First-principles data

compound; symmetry; method; result
Pb2SnGeTe4; Cm; r2SCAN+rVV10; "unit cell volume 510.1 Å³; number of formula units Z 2"
Sr3Sc4O9; R-3m; DFT (PBEsol); "unit cell volume (hexagonal axes) 651.1 Å³; number of atoms in the cell 48"
Ga4AlIn3P8; Pm; MACE-MPA-0 (machine-learned potential); "unit cell volume 368.2 Å³; number of formula units Z 1"
Sc5Tc2O12; C2/m; DFT (r2SCAN); "unit cell volume 427.1 Å³; number of atoms in the cell 38"